DFT results

C5Si2 (space group Pna2_1) was studied in DFT (r2SCAN), where its E_f equals 1.05 eV atom⁻¹.

Ba8Ni2Rh (space group C2/m) was studied in r2SCAN+rVV10, where its distance to the convex hull equals 96 meV/atom, its cohesive energy per atom equals 3.03 eV atom⁻¹ and its mass per unit volume equals 4.29 g/cm^3.

Within hybrid DFT (HSE06), a random solid solution of LaIn0.5Y0.5O3 (space group Pnma) is found to have a calculated band-gap energy (incl. SOC) of 5.25 eV.

Within r2SCAN+rVV10 shifted to the HSE06 gap, AsBr6K2Tl (space group R3) is found to have a calculated absorption onset relative to the band gap of 0.03 eV, a lowest photon energy with direct absorption coefficient α_dir ≥ 10 μm⁻¹ of 2.82 eV, an α_direct at λ = 589 nm of 0.00 per μm and an ideal solar conversion efficiency of a 0.5 micron thick PV cell without phonon-assisted absorption of 17.3 %.

Within the study of a defect (r2SCAN, against HSE06's band edges), interstitial Cd in PdSe2 (space group C2/c) is found to have a defect formation energy (DFE) with EF at the center of the band gap, under defect-favoring growth conditions of 1.59 eV and an interstitial E_f at EF = Eg/2 (elemental chemical potential) of 0.24 eV.

Pm-3m VIr3(100) on Cmcm Sr2Ta2O7(010) was studied in r2SCAN+rVV10, where its shortest distance across the interface equals 1.92 Å and its interface dipole potential step ΔV equals 1.94 eV.

Within DFT (r2SCAN), a Cu6Ge2Y(103) slab (space group P4/mmm) is found to have a γ_surf of 1.26 J/m^2.

Within DFT (r2SCAN), CaMg14Y (space group P4/mmm) is found to have a Ca-3d N(EF) per eV per Ca atom of 0.76 and an Y-4d N(EF) per eV per Y atom of 1.17.

C11H19NO6 (space group P21) was studied in r2SCAN+rVV10, where its distance to the convex hull equals 153 meV/atom, its cohesive energy per atom equals 4.53 eV atom⁻¹ and its mass per unit volume equals 1.42 g/cm^3.

AgAu3 (space group P-6m2) was studied in TM, where its density of states N(E) averaged over approximately EF ± 0.2 eV equals 0.291 states/eV per atom and its mean Fermi speed equals 12.51 10⁵ m/s.

Fe3Ge2SiTi3 (space group P-62m) was studied in DFT (r2SCAN), where its Ti-3d N(EF) per eV per Ti atom equals 0.70, its Fe-3d N(EF) per eV per Fe atom equals 0.56, its Ge-4s N(EF) per eV per Ge atom equals 0.006, its Ge-4p N(EF) per eV per Ge atom equals 0.12 and its Si-3p N(EF) per eV per Si atom equals 0.17.

Within hybrid DFT (HSE06), the (01-12) surface of ternary skutterudite Rh2Ge3Se3 (space group R-3) (ending in Se over 2 Ge, from the bulk band edges) is found to have a surface electron affinity of 3.93 eV.

As2SbSn4 (space group Fmm2) was studied in DFT-LDA, where its calculated energy band gap equals 0.00 eV.

CuGa2Te4 (space group P-42m) was studied in r2SCAN+rVV10, where its electric field gradient (EFG) Vzz at copper nuclei equals -0.67 ×10²¹ V/m², its Cu-site field-gradient asymmetry parameter equals 0.00, its magnitude of the Cu quadrupole coupling constant equals 3.54 MHz, its highest nuclear quadrupole resonance frequency of copper equals 1.77 MHz, its electric field gradient (EFG) Vzz at gallium nuclei equals -0.86 ×10²¹ V/m² and its Ga-site field-gradient asymmetry parameter equals 0.10.

a hexagonal lanthanum hydroxide(10-10) slab (terminated by O over 2 H, from the bulk band edges) was studied in hybrid DFT (HSE06), where its VBM depth below vacuum equals 6.52 eV.

BiO3Y (space group P-3m1) (2 + 2 superlattice) was studied in DFT (r2SCAN), where its c33 equals 169.5 GPa, its c44 equals 55.52 GPa, its Poisson's ratio (Voigt–Reuss–Hill average) equals 0.377, its longitudinal wave speed cL in a polycrystal equals 4.904 km s⁻¹, its transverse acoustic velocity vT in polycrystalline form equals 2.177 km s⁻¹ and its Debye temperature derived from elastic moduli equals 300.0 K.

B2 AlY was studied in DFT (r2SCAN), where its cell volume per atom equals 23.4 Å3/atom.

Within r2SCAN+rVV10, Cl6LiNaPu (space group P-31c) is found to have an absolute local spin moment on Pu including SOC of 3.67 μB and a total spin magnetization with SOC of 3.86 μB per formula unit.

the LaSi2–Ge(001) interface was studied in DFT (r2SCAN), where its interface energy per unit area equals 0.00144 J/m^2.

Within DFT (r2SCAN), Mg2Zr (space group Cmcm) is found to have a width of the hyperbolic region of 0.00 eV and an average imaginary part of the interband relative permittivity (800–2500 nm) of 53.

the AuPb2–GaAs(110) interface was studied in r2SCAN with HSE06 band edges (remark: this method failed its lab check), where its n-type Schottky barrier equals 0.79 eV and its p-type Schottky barrier equals 0.44 eV.

Within r2SCAN+rVV10, Ba2Ca2BiSbN (space group I4mm) is found to have a 5p-projected electron count per Ba site in the occupied bands of 6.0, an EF-referenced center of mass of the occupied Ba 5p partial DOS of -12.81 eV, a 6s-projected electron count per Bi site in the occupied bands of 1.8, an EF-referenced center of mass of the occupied Bi 6s partial DOS of -9.46 eV, a 6p-projected electron count per Bi site in the occupied bands of 4.7 and an EF-referenced center of mass of the occupied Bi 6p partial DOS of -0.83 eV.

Within DFT (r2SCAN), TiFePt2 (space group P4/mmm) is found to have a DOS at the Fermi level (SOC included) of 0.37 per eV per atom and a cohesive energy including spin-orbit coupling of 5.64 eV atom⁻¹.

Br6LiRu (space group R-3) was studied in hybrid DFT (HSE06) (remark: not the ground state), where its wavenumber of the lowest-lying optical phonon at the Brillouin zone centre (negative if imaginary) equals -56.65 cm-1.